| compound | symmetry | method | hole eff. mass (3° from [10−1]) [m0] | [101] hole mass [m0] | m*h,b [m0] |
|---|---|---|---|---|---|
| K5IO6 | C2/m | DFT-r2SCAN | 8.5 | 11 | 26 |